First-principles data

crystal	symmetry	case	method	remark	result
La8Ti	I4/mmm	-	DFT (r2SCAN)	metallic, and in good metals electrons carry most of the heat	B/G ratio 1.76; longitudinal elastic wave velocity (vl) 2.71 km s⁻¹; shear-wave speed cs 1.54 km s⁻¹; average elastic wave velocity vm 1.71 km s⁻¹; TD 156 K; glass limit of κ_lat 0.30 W m-1 K-1
barium bismuth tantalum sulfide Ba2BiTaS6	C2/m, monoclinic	-	r2SCAN shifted to the HSE06 gap with spin–orbit coupling	-	theoretical absorption edge offset above Eg 0.18 eV; absorption threshold for vertical transitions at α = 10 μm⁻¹ 1.62 eV; linear absorption coefficient (direct transitions, 589 nm) 32 per μm; ideal solar conversion efficiency of a 0.5 micron thick PV cell without phonon-assisted absorption 27.6 %
a-SnO2–WO3–In2O3 (76 mol% SnO2, 19.8 mol% WO3, 4.2 mol% In2O3)	-	-	r2SCAN+rVV10	a learned potential made the glass	density ρ 6.37 g/cc
Chevrel-phase TlMo6Se8	-	-	DFT (r2SCAN)	-	density of states at the Fermi level with spin-orbit coupling 0.59 per eV per atom
Sr-Ca-Au-Zn compound Sr3CaAu2Zn6	Pm, monoclinic	-	DFT (PBEsol)	-	volume per atom 22.0 Å^3/atom
rubidium indium telluride RbInTe	Pnma, orthorhombic	-	hybrid DFT (HSE06)	-	theoretical direct band gap 1.63 eV; theoretical Eg (with SOC) 1.28 eV
beta-Li3TaO4	C2/c	-	DFT (r2SCAN)	-	F_vib(50 K) 70 meV/atom; F_vib(100 K) 69 meV/atom; F_vib(200 K) 62 meV/atom; F_vib(298 K) 48 meV/atom; F_vib(600 K) -29 meV/atom; F_vib(1000 K) -188 meV/atom
Ca2SnPbAsP	P4mm, tetragonal	+3% (001) biaxial strain, out-of-plane dimension fixed	DFT (r2SCAN)	-	average nearest-neighbor distance 2.683 angstrom; minimum first-shell distance around As 2.653 angstrom; longest As–X distance (X = first-shell neighbor) 3.101 angstrom